First-principles data

At the r2SCAN+SOC level, cubic Zr6SnSi [Pm-3] shows a unit cell volume of 169.9 Å³ and a number of formula units Z of 1.

According to r2SCAN, rhombohedral Zn5S3Se2 [R3m] has a conventional cell volume (hexagonal axes, 30 atoms) of 624.4 Å³ and a volume per atom of 20.81 Å³.